Calculated properties

Within PET-OMATPES (a learned potential that was trained on r2SCAN), at its own relaxed structure and not DFT's, CeB4 (P4/mbm) is found to have a unit cell volume (Z = 4) of 209.8 Å³.
SrTh2GeNb2O12 (C2/c, #15) was studied in r2SCAN, where its unit cell volume (72 atoms) equals 962.6 Å³.
Ni5MnO8 (C2/m, #12) was studied in r2SCAN+U, where its unit cell volume equals 278.6 Å³ and its number of formula units Z equals 2.
Within PBEsol, V2Pt3Ir3 (P-6m2, #187) is found to have a unit cell volume of 111.8 Å³, a number of atoms in the cell of 8 and a volume per atom of 13.98 Å³.
AuAgBi4 (P4/mmm, #123) was studied in PET-OMAD-S (machine-learned potential), where its unit cell volume equals 169.5 Å³, its number of formula units Z equals 1 and its volume per atom equals 28.25 Å³.
Within r2SCAN, Pb2RuBiO6 (P21/c, #14) (remark: not the ground state) is found to have a unit cell volume of 290.6 Å³ and a number of formula units Z of 2.
Within r2SCAN, Mg2Zn2TeS3 (P-4m2, #115) is found to have a unit cell volume (8 atoms) of 186.2 Å³.
In3B2NAs4 (R3m, #160) was studied in MACE-MPA-0 (machine-learned potential), where its unit cell volume (hexagonal axes, 30 atoms) equals 607.2 Å³.
MnV(PO4)2F2 (P-1) was studied in r2SCAN+U, where its unit cell volume (Z = 1) equals 166.5 Å³.
PbZn4Se5 (R3m) was studied in PBE, where its unit cell volume (hexagonal axes, 30 atoms) equals 806.7 Å³.
InBPAs (R3m, #160) was studied in LDA, where its unit cell volume (hexagonal axes) equals 226.0 Å³ and its number of atoms in the cell equals 12.
Within PBEsol, Y3ScS8 (P1, #1) is found to have a unit cell volume of 256.2 Å³ and a number of formula units Z of 1.
Cs2YAsSe (P-6m2) was studied in LDA, where its unit cell volume (Z = 1) equals 197.0 Å³.
MnFeRhSi (F-43m, #216) was studied in PBEsol, where its unit cell volume equals 188.0 Å³ and its number of formula units Z equals 4.
LaOsSi3 (I4mm, #107) was studied in HSE06, where its unit cell volume (10 atoms) equals 181.5 Å³.
Within PET-MAD-S 1.6 (machine-learned potential), Ta3Mo (C2/m, #12) is found to have a unit cell volume (16 atoms) of 280.3 Å³.
Within PBEsol, Pt5In (P2/m) is found to have a unit cell volume of 93.81 Å³, a number of atoms in the cell of 6 and a volume per atom of 15.64 Å³.
Within PBEsol, perovskite cadmium hafnate is found to have a unit cell volume of 245.8 Å³ and a number of formula units Z of 4.
NbW2Rh3Al6 (Cmmm, #65) was studied in r2SCAN, where its unit cell volume (24 atoms) equals 347.7 Å³.
Within LDA, Ca2MnN2 (C2/m, #12) (remark: not the ground state) is found to have a unit cell volume of 287.9 Å³ and a number of atoms in the cell of 20.
NbHfTe4 (P-6m2) was studied in rev-vdW-DF2, where its unit cell volume (6 atoms) equals 171.2 Å³.
Within PBEsol, Pt (platinum) is found to have a unit cell volume of 60.28 Å³ and a number of atoms in the cell of 4.
Rb2Zn2AsSb (P-6m2, #187) was studied in WC, where its unit cell volume equals 184.0 Å³ and its number of atoms in the cell equals 6.
Within r2SCAN, CdHg4Zn3S8 (P3m1, #156) is found to have a unit cell volume of 374.8 Å³ and a number of atoms in the cell of 16.